Calculated properties

Mo₂NbTi (No. 225) by PBE -> average volume per atom 16.3 Å³/atom
F₉Hg₄ (No. 166) by r2SCAN -> average volume per atom 13.9 Å³/atom
manganese(II) arsenate (Mn₃(AsO₄)₂) (No. 166) by r²SCAN+U -> ρ_calc 4.80 g cm⁻³
CuNiZn (No. 99) by r2SCAN -> ρ_calc 8.97 g cm⁻³, energy above the convex hull of competing phases 38 meV per atom, cohesive energy per atom 3.47 eV/atom, DOS at EF 0.32 per eV per atom
D022 vanadium trialuminide by MACE-MPA-0 (machine-learned potential) -> lowest optical-branch frequency at the BZ center (negative for an imaginary mode) 197.7 1/cm
zincblende cadmium selenide (No. 216), under biaxial strain of -0.5% in the (001) plane by GLLB-SC -> direction-averaged hole mass mh (harmonic mean) 0.238 m_0 [experiment: unstrained CdSe (P63mc): hole mass 0.6 m_e]
Ga₄GeSiTe₂ (No. 112) by r2SCAN -> magnetization M 0.00 Bohr magnetons per atom
BBa₂N₃Sr (No. 123) by HSE06 -> computed bandgap energy 1.77 eV
Co₂O₆Te (No. 136) by r²SCAN+U -> ρ_calc 6.57 g cm⁻³
F₁₂MnSb₂ (No. 2), free-standing 2D crystal, 1L by rVV10 -> cleavage energy Ecl 0.26 J/m²
yttrium oxycyanamide (Y₂O₂(CN₂)) (No. 164) by PBE -> average volume per atom 14.1 Å³/atom
Mn3Rh4Ge (I4/mmm) by r2SCAN -> average volume per atom 13.8 Å³/atom